Simulation summary

When rubidium metaphosphate(1 0 0) surface (P21/c, #14) (11.9 Å film) is calculated with PBEsol, the surface ionization energy is 6.27 eV.